Computed values

r2SCAN+rVV10 with HSE06 band edges predicts that N_Se in BeHg4Se5 [I-4, no. 82] (8g site at (0.08, 0.82, 0.79), under growth conditions most favorable to the defect) (remark: further charges may be stable) has a formation energy with the Fermi level at midgap of 3.26 eV.